Computed values

vdW-DF2 run on Zr5Si in R32, no. 155 finished: density of states within about 0.2 eV of the Fermi energy = 1.023 states/eV per atom
LDA+SOC run on Sc4CoAg3 in P4/mmm, +2.4% uniaxial strain along [001] finished: density of states within about 0.2 eV of the Fermi energy = 0.949 states/eV per atom, largest single-site spin moment (m_max) = 0.001 μ_B
r²SCAN+SOC run on Pd5Cu4 in I4/mmm, no. 139, (100) plane strained biaxially by +2% finished: density of states within about 0.2 eV of the Fermi energy = 0.699 states/eV per atom
PBEsol run on Lu2Co2O3Se2 in I4/mmm (remark: not the ground state) finished: density of states within about 0.2 eV of the Fermi energy = 0.655 states/eV per atom, spin polarisation in the vicinity of the Fermi level = -47.74 %, isotropic shear modulus μ (Hill approximation) = 35.01 GPa, Hill Young's modulus EH = 91.77 GPa, elastic stiffness coefficient c11 = 204.2 GPa, elastic stiffness coefficient c12 = 71.62 GPa
PBEsol run on La4As2TeS in Imma, no. 74, (110) face, 15.3 Å thick finished: density of states within about 0.2 eV of the Fermi energy = 0.464 states/eV per atom
PBEsol run on Ir5Ni3 in I-4m2, no. 119, biaxially strained by -2.4% in the (001) plane, cell otherwise fixed finished: density of states within about 0.2 eV of the Fermi energy = 1.443 states/eV per atom, elastic strain energy = 35.44 meV/atom, ⟨σ∥⟩ (tension positive) = -19.92 GPa
r2SCAN run on Hf5ZrC2P2 in Amm2, +3% biaxial strain in the (100) plane, other dimensions held finished: density of states within about 0.2 eV of the Fermi energy = 0.368 states/eV per atom, elastic strain energy = 34.11 meV/atom, ⟨σ∥⟩ (tension positive) = 10.59 GPa
HSE06 run on Sc6SiGeC2 in Fm-3m, no. 225 finished: density of states within about 0.2 eV of the Fermi energy = 0.385 states/eV per atom
HSE12 run on BaMg4Ga2Si in P4/mmm, no. 123 finished: density of states within about 0.2 eV of the Fermi energy = 0.272 states/eV per atom
AM05 run on Zr4Nb5 in P-3m1, no. 164 finished: density of states within about 0.2 eV of the Fermi energy = 1.291 states/eV per atom
PBEsol+SOC run on PrNi5 in P6/mmm, no. 191, (0001) plane strained biaxially by +0.8% (remark: doubtful: the cells may differ in a second way, such as a distortion that only some of them made, so their differences needn't come from the stated change) finished: density of states within about 0.2 eV of the Fermi energy = 2.105 states/eV per atom
optB88-vdW run on Ta4AuC2P in P-6m2, no. 187 finished: density of states within about 0.2 eV of the Fermi energy = 0.400 states/eV per atom
r2SCAN run on Ta3Cr2 in I4/mmm, no. 139 finished: density of states within about 0.2 eV of the Fermi energy = 1.146 states/eV per atom
PBEsol run on Sr4Pt2Au in R-3m, no. 166, (0001) face, 8.5 Å thick finished: density of states within about 0.2 eV of the Fermi energy = 0.468 states/eV per atom
LDA run on Y3NiAl3Ge2 in P-62m, no. 189 finished: density of states within about 0.2 eV of the Fermi energy = 0.493 states/eV per atom
HSE06 run on ZrSiNbN3 in P3m1 finished: density of states within about 0.2 eV of the Fermi energy = 0.225 states/eV per atom, isotropic shear modulus μ (Hill approximation) = 157.2 GPa, Hill Young's modulus EH = 399.4 GPa, elastic stiffness coefficient c11 = 477.2 GPa, elastic stiffness coefficient c12 = 225.3 GPa, elastic stiffness coefficient c13 = 162.4 GPa
WC run on Hf4Ga2CN in P-3m1, on the lattice of Ti4Ga2CN finished: density of states within about 0.2 eV of the Fermi energy = 0.315 states/eV per atom
r²SCAN+D3(BJ)-ATM run on Nb3Ir4Zn in P4/mmm finished: density of states within about 0.2 eV of the Fermi energy = 0.752 states/eV per atom
LDA run on Nb2TaMo in Pmmm, no. 47, using the Nb2WMo cell parameters finished: density of states within about 0.2 eV of the Fermi energy = 1.043 states/eV per atom, average electron speed at the Fermi level = 5.752 10⁵ m/s
r²SCAN+rVV10 run on LaPtAlGe in Cmcm, +2% uniaxial strain along [010] finished: density of states within about 0.2 eV of the Fermi energy = 0.569 states/eV per atom
HSE06 run on Ag4SnSe5, slab model of the (001) surface, thickness ≈ 8 Å, Ti substituted for the outermost Sn finished: density of states within about 0.2 eV of the Fermi energy = 0.374 states/eV per atom
PBEsol run on V2Mn3CoGe2 in R3m, no. 160 (remark: doubtful: the average over energy may be far from the value at the Fermi level itself, and can even change the other way) finished: density of states within about 0.2 eV of the Fermi energy = 0.314 states/eV per atom
MVS run on Ru3Ga in Pm-3m, no. 221, using the Fe3Ga cell parameters finished: density of states within about 0.2 eV of the Fermi energy = 1.117 states/eV per atom, average electron speed at the Fermi level = 3.497 10⁵ m/s
r²SCAN+rVV10 run on V2Fe in Fmmm, no. 69 (remark: doubtful) finished: density of states within about 0.2 eV of the Fermi energy = 0.834 states/eV per atom, average electron speed at the Fermi level = 3.867 10⁵ m/s, spin polarisation in the vicinity of the Fermi level = 38.13 %, largest single-site spin moment (m_max) = 2.208 μ_B